r2SCAN meta-GGA run on K4Nb2O7 (C2/m, monoclinic) finished: formation energy from the elements = -2.49 eV atom⁻¹
r²SCAN+U run on K2Mn(CO3)2 (R-3m, rhombohedral) finished: formation energy from the elements = -1.94 eV atom⁻¹
r2SCAN meta-GGA run on Sc2CH2 (P-3m1, trigonal) finished: formation energy from the elements = -0.74 eV atom⁻¹
r²SCAN+rVV10 run on RbAgCmTe3 (Cmcm, orthorhombic) finished: formation energy from the elements = -1.02 eV atom⁻¹
r2SCAN meta-GGA run on La2Pd4PtSn3 (P-4m2, tetragonal) finished: formation energy from the elements = -0.81 eV atom⁻¹
SevenNet-0 (machine-learned potential) run on Sc3C (R-3c, rhombohedral) finished: formation energy from the elements = -0.48 eV atom⁻¹
revPBE+D3 run on FeB-type YNi finished: formation energy from the elements = -0.40 eV atom⁻¹
r2SCAN meta-GGA run on Y5Si3N9 (Cmce) finished: formation energy from the elements = -1.63 eV atom⁻¹
r2SCAN meta-GGA run on ZrTaTiSi6 (P2, monoclinic) finished: formation energy from the elements = -0.48 eV atom⁻¹
HSE06 hybrid DFT run on Hf2Pd2Ni2ZnGa (P-4m2, tetragonal), 2 + 2 superlattice (remark: doubtful: it includes the strain energy of another functional's geometry) finished: formation energy from the elements = -0.65 eV atom⁻¹
r2SCAN meta-GGA run on RuCo3Ag (R3m, rhombohedral) finished: formation energy from the elements = 0.28 eV atom⁻¹
r2SCAN meta-GGA run on NaCrVSe4 (Pm) finished: formation energy from the elements = -0.96 eV atom⁻¹
r2SCAN meta-GGA run on YCo6Sn6 (Immm) finished: formation energy from the elements = -0.04 eV atom⁻¹
r2SCAN meta-GGA run on Cu2ZnSiTeSe3 (Cm) finished: formation energy from the elements = -0.41 eV atom⁻¹
HSE06 hybrid DFT run on NbPd4 (I4/m, tetragonal) (remark: doubtful: it includes the strain energy of another functional's geometry) finished: formation energy from the elements = -0.47 eV atom⁻¹
HSE06 hybrid DFT run on Pt2InS3 (P-3m1, trigonal) (remark: doubtful: it includes the strain energy of another functional's geometry) finished: formation energy from the elements = -0.52 eV atom⁻¹
r2SCAN meta-GGA run on NbPd4In (C2/m) finished: formation energy from the elements = -0.44 eV atom⁻¹
r2SCAN meta-GGA run on Ga1.875Dy0.125O3 (C2/m, monoclinic), random solid solution finished: formation energy from the elements = -2.17 eV atom⁻¹
rSCAN run on Ta3Nb2VAs3P3 (C2, monoclinic) (remark: doubtful: it includes the strain energy of another functional's geometry) finished: formation energy from the elements = -0.83 eV atom⁻¹
r2SCAN meta-GGA run on Fe2Rh3Al (Cmmm, orthorhombic) finished: formation energy from the elements = -0.54 eV atom⁻¹
DFT (PBEsol) run on Al4NP2As (Pm, monoclinic) finished: formation energy from the elements = -0.59 eV atom⁻¹
r²SCAN+rVV10 run on C16H11NO (P-1, triclinic) finished: formation energy from the elements = 0.21 eV atom⁻¹
r2SCAN meta-GGA run on Ti2Ru3Bi2 (R3m) finished: formation energy from the elements = -0.28 eV atom⁻¹
r²SCAN+rVV10 run on Rb2SrI3Br (Immm, orthorhombic) finished: formation energy from the elements = -1.85 eV atom⁻¹